Calculated properties

Within GGA-PBEsol, SnO2 [C2/c] is found to have a volume of the unit cell of 383.6 Å³, a number of formula units Z of 8 and a volume per atom of 15.98 Å³. Within PET-OMAD-S (machine-learned potential), AlIn4P4Sb [Imm2] is found to have a unit cell volume of 517.8 Å³ and a number of formula units Z of 2. Within GGA-PBEsol, the sodium phosphide NaP3 [R-3m] is found to have a volume of the unit cell (hexagonal axes, 12 atoms) of 365.0 Å³. Ge4C [R3m] was studied in GGA-PBEsol, where its unit cell volume (hexagonal axes, Z = 6) equals 549.3 Å³. Within PET-OMAD-S (machine-learned potential), SnGe [F-43m] is found to have a volume of the conventional unit cell of 228.2 Å³ and a number of formula units Z of 4. the Yb-Cu-Zn compound Yb6Cu22Zn [R3m] was studied in r²SCAN, where its cell volume V (hexagonal axes, Z = 3) equals 1306 Å³ and its volume per atom equals 15.01 Å³. Within r2SCAN+D3(BJ), the mercury zinc telluride Hg2ZnTe3 [I4/mmm] is found to have a unit cell volume of 314.5 Å³, a number of atoms in the cell of 12 and a volume per atom of 26.21 Å³. Within GGA-PBEsol, Pt2Ni3Cu2Al7 [Amm2] is found to have a unit cell volume (28 atoms) of 359.7 Å³. the calcium bismuth oxide Ca3Bi2O [Cmcm] was studied in r2SCAN+rVV10, where its unit cell volume (Z = 4) equals 631.7 Å³ and its volume per atom equals 26.32 Å³. PdRb2SSe [Imm2] was studied in GGA-PBEsol, where its unit cell volume equals 271.1 Å³, its number of atoms in the cell equals 10 and its volume per atom equals 27.11 Å³. the zirconium titanium silicide ZrTiSi [Fmmm] was studied in r2SCAN+SOC, where its unit cell volume equals 416.7 Å³ and its number of atoms in the cell equals 24. LiLaS2 [I41/amd] was studied in GGA-PBEsol, where its unit cell volume (Z = 4) equals 367.7 Å³ and its volume per atom equals 22.98 Å³. Within GGA-PBEsol, Nb4W5Mo [P4/mmm] is found to have a unit cell volume of 162.8 Å³, a number of atoms in the cell of 10 and a volume per atom of 16.28 Å³. Within GGA-PBEsol, VMo [Pm-3m] is found to have a volume of the conventional unit cell (2 atoms) of 27.99 Å³. Y4As3S [Cmmm] was studied in PET-OMAD-S (machine-learned potential), where its unit cell volume (16 atoms) equals 366.1 Å³. Within PET-OMat-S (machine-learned potential), FeCu3 [P4/mmm] (remark: doubtful) is found to have a cell volume of 47.92 Å³ and a number of formula units Z of 1.